## Y6Ag5Al (Cmmm)
r2SCAN meta-GGA results
distance to the convex hull: 3 meV/atom
cohesive energy E$_{c}$: 3.90 eV/atom
DOS at E$_{F}$: 0.59 per eV per atom
unrenormalized Sommerfeld coefficient γ$_{0}$: 16.6 mJ/(mol K²)
density ρ: 6.37 g/cm³

## Y$_{4}$BiSbSe$_{2}$ (P2/m)
r2SCAN+rVV10 results
distance to the convex hull: 16 meV/atom
cohesive energy E$_{c}$: 5.16 eV/atom
DOS at E$_{F}$: 0.38 per eV per atom
unrenormalized Sommerfeld coefficient γ$_{0}$: 7.28 mJ/(mol K²)
density ρ: 6.51 g/cm³
E$_{form}$ (SOC): -1.642 eV/atom

## LiNiP (Pnma)
r2SCAN meta-GGA results
distance to the convex hull: 0.0 meV/atom
cohesive energy E$_{c}$: 3.92 eV/atom
DOS at E$_{F}$: 0.45 per eV per atom
unrenormalized Sommerfeld coefficient γ$_{0}$: 3.21 mJ/(mol K²)
density ρ: 4.36 g/cm³

## ZrTiCr$_{2}$Fe$_{2}$ (Cm)
r2SCAN meta-GGA results
distance to the convex hull: 147 meV/atom
cohesive energy E$_{c}$: 4.43 eV/atom
DOS at E$_{F}$: 0.59 per eV per atom
unrenormalized Sommerfeld coefficient γ$_{0}$: 8.34 mJ/(mol K²)
density ρ: 6.88 g/cm³

## Y$_{4}$Bi$_{2}$TeSe (P2/m)
r2SCAN+rVV10 results
distance to the convex hull: 46 meV/atom
cohesive energy E$_{c}$: 4.91 eV/atom
DOS at E$_{F}$: 0.40 per eV per atom
unrenormalized Sommerfeld coefficient γ$_{0}$: 7.44 mJ/(mol K²)
density ρ: 7.09 g/cm³
E$_{form}$ (SOC): -1.439 eV/atom

## Mo$_{4}$ZnGaC$_{2}$ (P$\bar{6}$m2)
r2SCAN meta-GGA results
distance to the convex hull: 90 meV/atom
cohesive energy E$_{c}$: 5.33 eV/atom
DOS at E$_{F}$: 0.46 per eV per atom
unrenormalized Sommerfeld coefficient γ$_{0}$: 8.72 mJ/(mol K²)
density ρ: 8.54 g/cm³

## Ir4InSb12 (Im-3)
r2SCAN meta-GGA results
distance to the convex hull: 55 meV/atom
cohesive energy E$_{c}$: 3.95 eV/atom
DOS at E$_{F}$: 0.35 per eV per atom
unrenormalized Sommerfeld coefficient γ$_{0}$: 13.9 mJ/(mol K²)
density ρ: 9.44 g/cm³
E$_{form}$ (SOC): -0.325 eV/atom

## TaPd$_{9}$Al$_{2}$ (P4/mmm)
r2SCAN meta-GGA results
distance to the convex hull: 8 meV/atom
cohesive energy E$_{c}$: 4.94 eV/atom
DOS at E$_{F}$: 0.35 per eV per atom
unrenormalized Sommerfeld coefficient γ$_{0}$: 10.0 mJ/(mol K²)
density ρ: 11.18 g/cm³
E$_{form}$ (SOC): -0.605 eV/atom

## La$_{2}$AuO$_{2}$ (I4/mmm)
r2SCAN meta-GGA results
distance to the convex hull: 0.0 meV/atom
cohesive energy E$_{c}$: 6.15 eV/atom
DOS at E$_{F}$: 0.28 per eV per atom
unrenormalized Sommerfeld coefficient γ$_{0}$: 3.35 mJ/(mol K²)
density ρ: 7.93 g/cm³
E$_{form}$ (SOC): -2.755 eV/atom

## ScMnAl (Amm2)
r2SCAN meta-GGA results
distance to the convex hull: 23 meV/atom
cohesive energy E$_{c}$: 4.00 eV/atom
DOS at E$_{F}$: 0.62 per eV per atom
unrenormalized Sommerfeld coefficient γ$_{0}$: 4.38 mJ/(mol K²)
density ρ: 4.02 g/cm³

## AuBiAs$_{2}$ (C2/m)
r2SCAN meta-GGA results
distance to the convex hull: 33 meV/atom
cohesive energy E$_{c}$: 2.87 eV/atom
DOS at E$_{F}$: 0.30 per eV per atom
unrenormalized Sommerfeld coefficient γ$_{0}$: 2.84 mJ/(mol K²)
density ρ: 9.57 g/cm³
E$_{form}$ (SOC): -0.002 eV/atom

## Cr$_{2}$As (P4/nmm)
r2SCAN meta-GGA results
distance to the convex hull: 74 meV/atom
cohesive energy E$_{c}$: 3.48 eV/atom
DOS at E$_{F}$: 0.49 per eV per atom
unrenormalized Sommerfeld coefficient γ$_{0}$: 3.51 mJ/(mol K²)
density ρ: 6.36 g/cm³
measured: density 7.04 g/cm³

## Pd5Cu5B2 (F-43m)
r2SCAN meta-GGA results
distance to the convex hull: 27 meV/atom
cohesive energy E$_{c}$: 4.52 eV/atom
DOS at E$_{F}$: 0.29 per eV per atom
unrenormalized Sommerfeld coefficient γ$_{0}$: 8.2 mJ/(mol K²)
density ρ: 9.95 g/cm³

## ScCoAl (Pnma)
r2SCAN meta-GGA results
distance to the convex hull: 55 meV/atom
cohesive energy E$_{c}$: 4.54 eV/atom
DOS at E$_{F}$: 0.72 per eV per atom
unrenormalized Sommerfeld coefficient γ$_{0}$: 5.10 mJ/(mol K²)
density ρ: 4.52 g/cm³

## YMo$_{2}$ (Fd$\bar{3}$m)
r2SCAN meta-GGA results
distance to the convex hull: 157 meV/atom
cohesive energy E$_{c}$: 4.97 eV/atom
DOS at E$_{F}$: 0.99 per eV per atom
unrenormalized Sommerfeld coefficient γ$_{0}$: 7.02 mJ/(mol K²)
density ρ: 7.87 g/cm³

## Ga₄Ti₂Tb (I4/mmm, tetragonal)
r2SCAN meta-GGA results
distance to the convex hull: 26 meV/atom
DOS at E$_{F}$: 0.51 per eV per atom
unrenormalized Sommerfeld coefficient γ$_{0}$: 8.47 mJ/(mol K²)
density ρ: 7.15 g/cm³
total mag. moment w/o 4f contribution: 0.00 μB per formula unit

## Mg$_{3}$VRh$_{4}$ (P4/mmm)
r2SCAN meta-GGA results
distance to the convex hull: 40 meV/atom
cohesive energy E$_{c}$: 4.45 eV/atom
DOS at E$_{F}$: 0.52 per eV per atom
unrenormalized Sommerfeld coefficient γ$_{0}$: 9.84 mJ/(mol K²)
density ρ: 7.71 g/cm³

## WMnFeAl (F$\bar{4}$3m)
r2SCAN meta-GGA results
distance to the convex hull: 88 meV/atom
cohesive energy E$_{c}$: 4.95 eV/atom
DOS at E$_{F}$: 0.09 per eV per atom
unrenormalized Sommerfeld coefficient γ$_{0}$: 0.80 mJ/(mol K²)
density ρ: 10.85 g/cm³
E$_{form}$ (SOC): -0.080 eV/atom

## BaCuTe$_{2}$S$_{4}$ (I$\bar{4}$2m)
r2SCAN meta-GGA results
distance to the convex hull: 113 meV/atom
cohesive energy E$_{c}$: 3.41 eV/atom
DOS at E$_{F}$: 0.43 per eV per atom
unrenormalized Sommerfeld coefficient γ$_{0}$: 8.08 mJ/(mol K²)
density ρ: 4.94 g/cm³
E$_{form}$ (SOC): -0.629 eV/atom

## Mg2Cu4Ga3 (Cmce)
r2SCAN meta-GGA results
distance to the convex hull: 47 meV/atom
cohesive energy E$_{c}$: 3.22 eV/atom
DOS at E$_{F}$: 0.33 per eV per atom
unrenormalized Sommerfeld coefficient γ$_{0}$: 7.02 mJ/(mol K²)
density ρ: 6.32 g/cm³

## ordered Mg$_{0.5}$Zn$_{0.5}$Rh$_{3}$ (C2/m)
r2SCAN meta-GGA results
distance to the convex hull: 36 meV/atom
cohesive energy E$_{c}$: 4.69 eV/atom
DOS at E$_{F}$: 0.65 per eV per atom
unrenormalized Sommerfeld coefficient γ$_{0}$: 6.16 mJ/(mol K²)
density ρ: 10.59 g/cm³

## AuSnSe4 (C2/m)
r2SCAN+rVV10 results
distance to the convex hull: 69 meV/atom
cohesive energy E$_{c}$: 3.20 eV/atom
DOS at E$_{F}$: 0.29 per eV per atom
unrenormalized Sommerfeld coefficient γ$_{0}$: 4.08 mJ/(mol K²)
density ρ: 7.63 g/cm³
E$_{form}$ (SOC): -0.184 eV/atom

## Nb$_{6}$CoRu (Pm$\bar{3}$)
r2SCAN meta-GGA results
distance to the convex hull: 41 meV/atom
cohesive energy E$_{c}$: 6.33 eV/atom
DOS at E$_{F}$: 0.69 per eV per atom
unrenormalized Sommerfeld coefficient γ$_{0}$: 12.96 mJ/(mol K²)
density ρ: 8.93 g/cm³

## Zr$_{4}$N$_{5}$ (C2/m)
r2SCAN meta-GGA results
distance to the convex hull: 0.0 meV/atom
cohesive energy E$_{c}$: 7.03 eV/atom
DOS at E$_{F}$: 0.22 per eV per atom
unrenormalized Sommerfeld coefficient γ$_{0}$: 4.68 mJ/(mol K²)
density ρ: 6.07 g/cm³

## RhGeTe$_{4}$ (Cmc2$_{1}$)
r2SCAN+rVV10 results
distance to the convex hull: 52 meV/atom
cohesive energy E$_{c}$: 3.54 eV/atom
DOS at E$_{F}$: 0.30 per eV per atom
unrenormalized Sommerfeld coefficient γ$_{0}$: 4.26 mJ/(mol K²)
density ρ: 6.71 g/cm³
E$_{form}$ (SOC): -0.220 eV/atom

## CaCu$_{8}$P$_{4}$ (I4/m)
r2SCAN meta-GGA results
distance to the convex hull: 59 meV/atom
cohesive energy E$_{c}$: 3.87 eV/atom
DOS at E$_{F}$: 0.28 per eV per atom
unrenormalized Sommerfeld coefficient γ$_{0}$: 8.7 mJ/(mol K²)
density ρ: 5.90 g/cm³

## Hf$_{4}$Fe$_{3}$Ni (Pmmm)
r2SCAN meta-GGA results
distance to the convex hull: 71 meV/atom
cohesive energy E$_{c}$: 5.71 eV/atom
DOS at E$_{F}$: 0.48 per eV per atom
unrenormalized Sommerfeld coefficient γ$_{0}$: 9.12 mJ/(mol K²)
density ρ: 12.47 g/cm³
E$_{form}$ (SOC): -0.210 eV/atom

## BaLaAl (Cmcm)
r2SCAN meta-GGA results
distance to the convex hull: 76 meV/atom
cohesive energy E$_{c}$: 3.42 eV/atom
DOS at E$_{F}$: 0.81 per eV per atom
unrenormalized Sommerfeld coefficient γ$_{0}$: 5.73 mJ/(mol K²)
density ρ: 3.99 g/cm³

## MgHf3Ru4 (P4/mmm)
r2SCAN meta-GGA results
distance to the convex hull: 36 meV/atom
cohesive energy E$_{c}$: 6.40 eV/atom
DOS at E$_{F}$: 0.41 per eV per atom
unrenormalized Sommerfeld coefficient γ$_{0}$: 7.60 mJ/(mol K²)
density ρ: 12.19 g/cm³
E$_{form}$ (SOC): -0.656 eV/atom

## Ag$_{3}$Au$_{4}$Zn$_{2}$ (C2/m)
r2SCAN meta-GGA results
distance to the convex hull: 29 meV/atom
cohesive energy E$_{c}$: 2.92 eV/atom
DOS at E$_{F}$: 0.24 per eV per atom
unrenormalized Sommerfeld coefficient γ$_{0}$: 5.04 mJ/(mol K²)
density ρ: 13.75 g/cm³
E$_{form}$ (SOC): -0.122 eV/atom

## Mg$_{4}$Ag$_{4}$Zn$_{3}$ (I4/mmm)
r2SCAN meta-GGA results
distance to the convex hull: 57 meV/atom
cohesive energy E$_{c}$: 2.19 eV/atom
DOS at E$_{F}$: 0.27 per eV per atom
unrenormalized Sommerfeld coefficient γ$_{0}$: 7.0 mJ/(mol K²)
density ρ: 6.39 g/cm³

## Hf$_{3}$PN$_{6}$ (Cmc2$_{1}$)
r2SCAN meta-GGA results
distance to the convex hull: 74 meV/atom
cohesive energy E$_{c}$: 6.54 eV/atom
DOS at E$_{F}$: 0.09 per eV per atom
unrenormalized Sommerfeld coefficient γ$_{0}$: 2.0 mJ/(mol K²)
density ρ: 9.55 g/cm³
E$_{form}$ (SOC): -1.414 eV/atom